Calculated properties

Q: What does r2SCAN+U and HSE06 give for trigonal MnInAlF6 in P312?
A: The highest infrared-active longitudinal optical mode frequency is 637 1/cm.

Q: What does r2SCAN shifted to the HSE06 gap give for orthorhombic Sm2GeB2O8 in Pbcn?
A: The static index of refraction (electronic only) is 1.83, the optical permittivity ε_opt is 3.36, the refractive index at 589 nm is 1.85, the zero-frequency electronic birefringence Δn(0) is 0.043, the birefringence Δn at 589 nm is 0.045 and the Abbe number Vd is 62.

Q: What does r2SCAN give for rhombohedral K6PaO6 in R-3?
A: The ratio of bulk modulus to shear modulus is 1.55, the vl is 3.63 km s⁻¹, the shear-wave speed cs is 2.13 km s⁻¹, the average elastic wave velocity vm is 2.37 km s⁻¹, the Debye temperature is 262 K and the glass limit of κ_lat is 0.61 W/(m K).

Task: estimate the r2SCAN+U result for a random alloy of NiFeGeO4 in Fd-3m.
Answer: E_f -1.6 eV per atom

Q: What does HSE06 give for hydrogen at the oxygen position in a-Hf33.33O66.67 (mean over sites) (remark: this method failed its lab check; a learned potential made the glass; the carrier often lies away from the defect)?
A: The E(+/-) - E_VBM is 4.71 eV and the E_CBM - E(+/-) is 0.91 eV.

Task: estimate the r2SCAN+rVV10 result for triclinic VN3S2Br2 in P-1.
Answer: hull distance 321 meV per atom, cohesion energy 3.78 eV per atom and mass per unit volume 3.23 g cm⁻³

Task: estimate the r2SCAN+U result for K3Sr2MoO6 in C2/m.
Answer: hull distance 37 meV per atom and mass per unit volume 4.14 g cm⁻³

Task: estimate the r2SCAN + SOC result for cubic BaCuP in P213.
Answer: valence-band spin splitting 7 meV and conduction-band spin splitting 22 meV

Task: estimate the r2SCAN+rVV10 with HSE06 band edges result for sulfur on the tungsten site in trigonal WSeS in P-3m1 (in the growth that favours it most).
Answer: formation energy at the VBM for charge state +2 4.60 eV, formation energy at the VBM for charge state +1 4.25 eV, formation energy at the VBM for charge state 0 4.00 eV, formation energy at the VBM for charge state -1 4.76 eV and formation energy at the VBM for charge state -2 6.11 eV

Task: estimate the r2SCAN+rVV10 result for triclinic Pt2VS6 in P-1.
Answer: average phonon frequency ⟨ω⟩ 242 1/cm, equivalent Debye temperature for the first phonon frequency moment 465 K, largest phonon band gap 29 1/cm, vibrational energy at 0 K 45.1 meV per atom and constant-volume specific heat capacity at 298 K 0.312 J/(g K)

Q: What does r2SCAN give for rhombohedral Rb2Hf3OF12 in R-3m?
A: The elastic modulus c11 is 173 GPa, the elastic modulus c12 is 63.2 GPa, the elastic modulus c13 is 25.8 GPa, the elastic modulus c33 is 77.5 GPa, the elastic modulus c44 is 23.4 GPa and the elastic modulus c14 is -1.1 GPa.

Task: estimate the r2SCAN+rVV10 result for CeYBr3 in C2/m.
Answer: conduction-band density-of-states effective mass 17 m0, effective density of states at the conduction band edge at room temperature 1.7e+21 cm⁻³, spacing of the two lowest conduction bands in the spin channel of the CBM 0.00 eV, hole mass 3.2 m0, mh* (DOS) 5.6 m0 and NV (300 K) 3.3e+20 cm⁻³

Q: What does r2SCAN+rVV10 give for a-Ag13Ge16Te42Se29 (remark: a learned potential made the glass; its conductivities tend to be high)?
A: The κ_min (Cahill-Pohl, 300 K) is 0.28 W/(m K), the high-temperature amorphous limit of thermal conductivity (Cahill–Pohl) is 0.29 W/(m K), the longitudinal sound velocity vl is 2.40 km s⁻¹ and the transverse sound velocity is 1.27 km s⁻¹.

Task: estimate the HSE06 result for a nitrogen interstitial in a-La20Al20O60 (mean over sites) (remark: this method missed its lab check; a learned potential made the glass; only 3 of 6 sites gave a value).
Answer: vertical level position in the gap measured from EV, charge change +1 to 0 3.89 eV and energy separation from the vertical +1 → 0 level up to the conduction band edge 1.35 eV

Task: estimate the r2SCAN result for orthorhombic HgBe3STe3 in Amm2.
Answer: electron effective mass 0.15 m0

Task: estimate the r2SCAN result for Ca3Cu6Zn2 in Im-3m.
Answer: distance between the nearest copper and zinc atoms 2.51 Å and distance between the nearest calcium and copper atoms 2.92 Å